Calculated properties

crystal	symmetry	case	functional	remark	result
BaYF5	P21/m	-	r²SCAN+SOC	-	valence-band spin-splitting energy 0.00 meV; linear spin-splitting coefficient for holes 0.00 eV Å; spin splitting of the conduction band 0.00 meV; CB spin-splitting coefficient α 0.00 eV Å
Hf$_{2}$BiNaO$_{6}$	R3	+1% uniaxial deformation along [11-20]	DFT-r2SCAN	-	softest optical mode frequency at q = 0 (negative if unstable) 96.31 1/cm; average high-frequency dielectric constant 4.609; n$_{∞}$ (orientational average) 2.147
ZnMg$_{2}$O$_{3}$	Immm	-	a search for surface states (r²SCAN)	may differ on a face or cut of like energy	computed surface E$_{g}$ with a semi-local functional 3.10 eV
RuUH$_{5}$	Immm	-	DFT-r2SCAN	-	U-6d N(E$_{F}$) per eV per U atom 0.077; U-5f N(E$_{F}$) per eV per U atom 1.90; Ru-4d N(E$_{F}$) per eV per Ru atom 0.34; H-1s N(E$_{F}$) per eV per H atom 0.011
Cr$_{2}$NiAg$_{2}$S$_{6}$(11-1)	C2/m	terminated by S over AgCr	DFT-r2SCAN	-	surface formation energy 0.67 J m-2
MgHg3	Pm-3m	-	DFT-r2SCAN	-	computed bandgap 0.00 eV
ZnCdSSe	R3m	-	DFT-HSE06	-	mean atomic volume 24.3 Å³/atom
monoclinic ZrLi$_{2}$O$_{3}$	C2/c	mobile electrons	r²SCAN+SOC	-	maximum power factor per unit relaxation time (PF/τ) for Seebeck magnitudes ≥ 100 μV/K at 300 K 5.0 ×10¹⁰ W/(m K² s)
AlGa$_{2}$P$_{2}$Sb	P3m1	pressure: 3 GPa	DFT-r2SCAN	-	softest optical mode frequency at q = 0 (negative if unstable) 50.91 1/cm; mean phonon thermal conductivity κ$_{ph}$ at a temperature of 300 K 24.86 W/m-K; phonon thermal conductivity perpendicular to the c-axis at 300 K 29.18 W/m-K; c-axis component of the lattice thermal conductivity tensor at 300 K 16.25 W/m-K; isotopically pure lattice thermal conductivity κ$_{pure}$ at 300 K, averaged over x, y and z 25.42 W/m-K
scheelite-type TcNaO$_{4}$	-	temperature: 300 K	DFT-r2SCAN	-	median v$_{g}$ (heat carriers) 1.7 km/s
BeAgCsF$_{4}$	P2$_{1}$/m	-	DFT-r2SCAN	-	energy above the hull (EAH) 1 meV atom⁻¹; crystal binding energy relative to isolated atoms 4.30 eV atom⁻¹; density ρ 4.80 g/cm^3
Ba$_{3}$V$_{6}$O$_{19}$	P1	-	DFT-r2SCAN	-	E$_{f}$ -2.70 eV atom⁻¹